DFT results

compound; symmetry; system; method; remark; result
Li3Nb3TeO12; R3; -; r²SCAN; -; bulk modulus 120 GPa
Pb3Te2At2; C2/m; -; r2SCAN+rVV10; -; electron effective mass 0.24 electron masses
BaLa2CrO5; Immm; -; r2SCAN+U; -; "field gradient Vzz (Ba) -7.35 ×10²¹ V/m²; field gradient's asymmetry (Ba) 0.73; quadrupole coupling size (Ba) 42.0 MHz; highest NQR line (Ba) 22.7 MHz; field gradient Vzz (La) -9.07 ×10²¹ V/m²; field gradient's asymmetry (La) 0.84"
MgZn5Se2Te4; P3m1; lattice fixed to that of MgCd5Se2Te4; PET-OMat-S (machine-learned potential); -; "shear modulus (Hill average) 13.54 GPa; Young's modulus (Hill average) 32.17 GPa; elastic constant C11 33.78 GPa; elastic constant C12 12.48 GPa; elastic constant C13 4.32 GPa; elastic constant C33 44.85 GPa"
Sr2NbWN5; Cmc2_1; -; HSE; -; "theoretical least direct gap 3.15 eV; theoretical band gap with spin-orbit coupling 2.99 eV; theoretical least direct gap with spin-orbit coupling 3.14 eV"
crystalline titanium/hafnium silicate interface, with 4.5 O/nm² at the interface; -; -; r2SCAN with HSE06 band edges; "a learned potential made the glass; doubtful"; hole barrier 4.862 eV
interface of Hg0.625Zn0.375S0.8125Te0.1875 with ZnxCd1−xS (x = 0.0625) on Zn0.0625Cd0.9375S(110); -; -; HSE06+SOC; -; "electron barrier from the first layer into the second 0.499 eV; hole barrier from the first layer into the second 0.762 eV; theoretical first layer's gap 0.887 eV; theoretical second layer's gap 2.15 eV"
I-42d AgInS2(110) on Fm-3m PbTe(110); -; -; r2SCAN+rVV10 with HSE06 band edges; -; "valence offset (film less substrate) -0.485 eV; conduction offset (film less substrate) 0.583 eV"
(310) W4Si surface; I4/m; -; r²SCAN; -; work function 4.8 eV
Y2O2Se; P-3m1; -; r²SCAN; -; volume 17 Å³ per atom
BaNiO3; Pm-3m; -; PBEsol+DMFT; -; "largest lasting moment of a d shell in the paramagnet 0.143 μB; largest instantaneous moment of a d shell 1.250 μB; mass enhancement of the quasiparticles 1.201"
amorphous TiO2-Nb2O5 (molar ratio 95.8:4.2); -; -; r2SCAN+rVV10; "a learned potential made the glass; this method failed its lab check; its conductivities tend to be low"; "Allen-Feldman thermal conductivity (100 K) 0.530 W/(m K); Allen-Feldman thermal conductivity (150 K) 0.784 W/(m K); Allen-Feldman thermal conductivity (200 K) 0.970 W/(m K); Allen-Feldman thermal conductivity (250 K) 1.10 W/(m K); Allen-Feldman thermal conductivity (400 K) 1.32 W/(m K); Allen-Feldman thermal conductivity (500 K) 1.39 W/(m K)"
Sr6S5; C2/m; -; r2SCAN+rVV10 shifted to the HSE06 gap; -; "theoretical onset above band gap 0.22 eV; onset of direct absorption at 10 per μm 1.73 eV; direct absorption at 589 nm 16 per μm; efficiency of an ideal solar cell 0.5 μm thick by direct absorption 19.9 %"
Ba3(BO3)P; P63/mmc; Be on B's site; r2SCAN with HSE06 band edges; -; "transition level above valence band (0/-1) 0.05 eV; transition level below conduction band (0/-1) 2.22 eV"
KAg2MnCl8; P-1; -; r2SCAN+U+rVV10; -; "hole mass (along [1−1−1]) 1.4 m_e; hole mass (at 23° from [111]) 3.6 m_e"
LaRhSi2; R-3m; -; GGA-PBEsol; -; "resistivity times mean free path, ρλ (mean over directions) 19.83 10⁻¹⁶ Ω m²; resistivity times mean free path, ρλ (in the basal plane) 17.17 10⁻¹⁶ Ω m²; resistivity times mean free path, ρλ (along c) 28.72 10⁻¹⁶ Ω m²; Poisson's ratio (Hill average) 0.330; longitudinal speed of sound in a polycrystal 5.381 km/s; transverse speed of sound in a polycrystal 2.711 km/s"
ZrCl2; P-1; -; r2SCAN+rVV10; -; "energy above hull 77 meV/atom; cohesive energy 4.83 eV/atom; density 3.80 g/cm³"
Mg14NiVO16; P4/mmm; -; r2SCAN+U shifted to the HSE06 gap; -; "refractive index at 589 nm (across c) 1.75; refractive index at 589 nm (along c) 1.77"
ZrCrCo; Amm2; -; r²SCAN; -; formation energy 0.0 eV per atom
MgMnHfSe4; Imma; -; r²SCAN; -; "quadrupole coupling size (Mn) 24.6 MHz; highest NQR line (Mn) 7.38 MHz; field gradient Vzz (Hf) -8.73 ×10²¹ V/m²; field gradient's asymmetry (Hf) 0.39; quadrupole coupling size (Hf) 711 MHz; highest NQR line (Hf) 150 MHz"
Co3PdN; Pm-3m; -; r²SCAN; -; "mean Bader basin volume (Co) 9.9 Å³; mean Bader basin volume (Pd) 16.7 Å³; mean Bader basin volume (N) 8.2 Å³"
LaGeS3; P2_1/c; -; r²SCAN; -; volume 24 Å³ per atom
Zr4Pd2O; Fd-3m; neutral oxygen monovacancy, O-rich chemical potentials; r²SCAN; -; unrelaxed formation energy 6.37 eV
MnP-type FeAs; Pnma; double counting: fixed, kelvin: 600; r2SCAN+DMFT at 600 K with a fixed double counting; -; magnetic ions' share of the states at the poorer edge of the gap by DMFT, taken as 0 if there is no gap or a wide band sets it 0.00 %
Ti8Ge2Sb; C2/m; -; r²SCAN; -; "states at the Fermi level per eV per atom of its element (Ti 3d) 0.94; states at the Fermi level per eV per atom of its element (Ge 4s) 0.014; states at the Fermi level per eV per atom of its element (Ge 4p) 0.11; states at the Fermi level per eV per atom of its element (Sb 5s) 0.006; states at the Fermi level per eV per atom of its element (Sb 5p) 0.062"
SbPO2Cl6; P2_1/c; -; r2SCAN+rVV10; -; "nearest neighbours (P–O) 1.51 Å; nearest neighbours (P–Cl) 1.97 Å; nearest neighbours (Sb–O) 2.07 Å; nearest neighbours (Sb–Cl) 2.32 Å"
Sr2CaTe3; P-3m1; -; r2SCAN+rVV10; -; "shear modulus 24.4 GPa; Young's modulus 60.3 GPa; Poisson ratio 0.24; density 4.69 g/cm³; hydrostatic bulk modulus 38.2 GPa; universal anisotropy index 0.84"
Ti6MnCo; I4/mmm; 6 GPa; r²SCAN; -; volume 14 Å³ per atom
In2MoO6; P42/mnm; -; r²SCAN; -; "electron Frohlich coupling 1.74; electron polaron binding 135 meV; electron polaron mass 0.97 m_e; hole Frohlich coupling 2.89; hole polaron binding 230 meV; hole polaron mass 3.8 m_e"
Ag3PO4; P-43n; -; r2SCAN+SOC; The undoped crystal's own electrons and holes change the coefficient by 10 μV/K or more up to 10¹⁸ per cm³ at 600 K and up to 10²⁰ at 900 K, and the second set's often at heavier doping and lower temperature too. Those values, of which some even have their sign reversed, hang on the gap, and on giving electrons and holes the same relaxation time. r2SCAN usually makes a gap too narrow. HSE06 gives these bands a gap of 1.76 eV; "undoped conductivity over relaxation time (300 K) 3.7e-05 ×10¹⁸ per Ω m s; undoped conductivity over relaxation time (600 K) 0.030 ×10¹⁸ per Ω m s; undoped conductivity over relaxation time (900 K) 0.36 ×10¹⁸ per Ω m s"
Ho5Ni2Bi; I4/mcm; -; r²SCAN; -; states at the Fermi level 0.79 per eV per atom
InGa2Al2Sb5; I-4m2; -; PET-OMat-S (machine-learned potential); -; formation energy -0.1 eV per atom